Simulation summary

## orthorhombic cupric telluride
r²SCAN+rVV10 results
unit cell volume: 90.84 Å³
number of atoms in the cell: 4

## Ta$_3$Ir$_{12}$Ge$_2$ (P2$_1$/m)
DFT-r2SCAN results
unit cell volume: 1023 Å³
number of formula units Z: 4

## Mn5Si3-type Zr$_5$Si$_3$
LAK results
unit cell volume (16 atoms): 317.0 Å³

## Ce2Ni2Zn (Immm)
DFT-r2SCAN results
unit cell volume: 186.6 Å³
number of formula units Z: 2

## CsRbPb$_2$Sb$_2$ (P3m1)
r²SCAN+rVV10 results
unit cell volume: 246.4 Å³
number of formula units Z: 1

## SrYRh$_2$Zn (Imm2)
DFT-r2SCAN results
unit cell volume: 209.7 Å³
number of atoms in the cell: 10

## Mg$_3$ZnS$_4$ (P$\bar{4}$3m)
r²SCAN+rVV10 results
unit cell volume: 173.0 Å³
number of formula units Z: 1

## Au$_3$Cu$_3$Sn$_2$ (Amm2)
DFT (LDA) results
unit cell volume (Z = 2): 257.7 Å³
volume per atom: 16.11 Å³

## ordered Cd$_{0.5}$Hg$_{0.5}$Se (Cm)
N12 results
unit cell volume (16 atoms): 465.0 Å³

## Sm$_{12}$Ni$_{27}$Sb$_{20}$ (Pmm2)
r²SCAN+rVV10 results
unit cell volume (59 atoms): 1084 Å³

## anti-Ruddlesden–Popper Ca$_4$Bi$_2$O
DFT-r2SCAN results
unit cell volume: 370.2 Å³
number of atoms in the cell: 14

## LaSnO (R-3m)
DFT-HSE06 results
unit cell volume (hexagonal axes, Z = 6): 420.7 Å³
volume per atom: 23.37 Å³